Computed values

| Formula | Symmetry | Theory | Electric field gradient (EFG) Vzz at rhodium nuclei [×10²¹ V/m²] | Electric field gradient asymmetry η at the rhodium nucleus | Electric field gradient (EFG) Vzz at gallium nuclei [×10²¹ V/m²] | Electric field gradient asymmetry η at the gallium nucleus | Magnitude of CQ(Ga) [MHz] | Frequency of the uppermost Ga NQR line [MHz] |
|---|---|---|---|---|---|---|---|---|
| AlGaPtRh | P4mm | r2SCAN meta-GGA | -1.44 | 0.00 | 0.33 | 0.00 | 1.36 | 0.681 |